Computed values

orthorhombic intermetallic La2Mg4RhPt in Amm2, No. 38 by r²SCAN => volume of the conventional unit cell (16 atoms) 371.7 Å³, volume per atom 23.23 Å³
cubic distrontium germanide in Fm-3m, No. 225 by r²SCAN => volume of the conventional unit cell (Z = 4) 447.0 Å³
monoclinic CrO2H2 in C2/m, No. 12 by r²SCAN => volume of the conventional unit cell 90.30 Å³, number of atoms in the cell 10
δ′-NbN in P63/mmc by PET-OMAD-S (machine-learned potential) => volume of the conventional unit cell (4 atoms) 42.72 Å³
LuFeSi2 in Pnma by PBE => volume of the conventional unit cell (Z = 4) 243.0 Å³
Mn2WGe in Pmmm by r²SCAN => volume of the conventional unit cell 55.72 Å³, number of atoms in the cell 4
GaAlP2 in P3m1 by LDA => volume of the conventional unit cell (4 atoms) 79.48 Å³, volume per atom 19.87 Å³
CsPN2 in Fd-3m by HSE06 => volume of the conventional unit cell (32 atoms) 435.7 Å³, volume per atom 13.61 Å³
β′-Cu4Ti by r²SCAN => volume of the conventional unit cell (Z = 2) 123.2 Å³
YRuB2 in Pnma by r²SCAN => volume of the conventional unit cell (16 atoms) 199.0 Å³
SbCl2F in Pnma by HSE06+D3 => volume of the conventional unit cell (16 atoms) 387.8 Å³, volume per atom 24.24 Å³
PrNiGe2 in Cmcm by r²SCAN => volume of the conventional unit cell 301.1 Å³, number of atoms in the cell 16
cubic Hf4Se (hafnium selenide) in Pm-3m, No. 221 by SCAN+rVV10 => volume of the conventional unit cell 115.0 Å³, number of formula units Z 1
tetragonal ScTc4Ge2 (scandium technetium germanide) in P4_2/mnm, No. 136 by PBEsol => volume of the conventional unit cell 217.1 Å³, number of formula units Z 2
rhombohedral ThHfZr2C4 (thorium hafnium zirconium carbide) in R3m, No. 160 by r²SCAN => volume of the conventional unit cell (hexagonal axes) 343.2 Å³, number of formula units Z 3, volume per atom 14.30 Å³
cubic intermetallic Ca2NiPd in Fm-3m, No. 225 by LDA => volume of the conventional unit cell (Z = 4) 306.1 Å³
Cu2Tl2STe3 in C2 by r²SCAN => volume of the conventional unit cell 463.4 Å³, number of formula units Z 2, volume per atom 28.96 Å³
CaAl2ZrO6 in P4/mmm by SCAN => volume of the conventional unit cell 96.81 Å³, number of formula units Z 1, volume per atom 9.681 Å³
tetragonal intermetallic AlPdAu6 in I4/mmm, No. 139 by EAM (force field) => volume of the conventional unit cell 267.1 Å³, number of atoms in the cell 16
Mo2SSe3 in C2/m by HSE06+D3(BJ) => volume of the conventional unit cell 439.5 Å³, number of formula units Z 4
α-tungsten trioxide in P4/nmm, No. 129 by PET-MAD-S 1.6 (machine-learned potential) => volume of the conventional unit cell 111.1 Å³, number of atoms in the cell 8
MgZn5Y4Mn2 in I4mm by HSE06 => volume of the conventional unit cell (24 atoms) 510.4 Å³
SiO2 in P6122 by r²SCAN => volume of the conventional unit cell 272.7 Å³, number of atoms in the cell 18
orthorhombic Al2GaNiRh2Ti3 in Amm2, No. 38 by r²SCAN => volume of the conventional unit cell (18 atoms) 262.0 Å³, volume per atom 14.56 Å³
Mn3Ba5O12Cl apatite by r2SCAN+U => volume of the conventional unit cell (Z = 2) 740.9 Å³, volume per atom 17.64 Å³
monoclinic CrReO3F2 in P2_1/m, No. 11 by PBE+U => volume of the conventional unit cell (Z = 2) 194.7 Å³
tetragonal intermetallic LaMnTiPb2 in I-4m2, No. 119 by PBEsol (remark: not the ground state; doubtful) => volume of the conventional unit cell 239.7 Å³, number of atoms in the cell 10
orthorhombic TiW2NbO8 (titanium tungsten niobium oxide) in Pmmm, No. 47 by PBEsol => volume of the conventional unit cell 132.4 Å³, number of atoms in the cell 12
triclinic Sr4Zn3HgAs4 (strontium zinc mercury arsenide) in P1, No. 1 by PBEsol => volume of the conventional unit cell 303.7 Å³, number of formula units Z 1, volume per atom 25.31 Å³
orthorhombic In2GaP3 (indium gallium phosphide) in Imm2, No. 44 by PBE => volume of the conventional unit cell 296.3 Å³, number of formula units Z 2
tetragonal AgAlSnS4 (silver aluminum tin sulfide) in I-4, No. 82 by r2SCANh => volume of the conventional unit cell 337.8 Å³, number of atoms in the cell 14
tetragonal ordered NaMgAs0.5Sb0.5 in P4mm, No. 99 by PET-MAD-S 1.6 (machine-learned potential) => volume of the conventional unit cell 149.3 Å³, number of atoms in the cell 6, volume per atom 24.88 Å³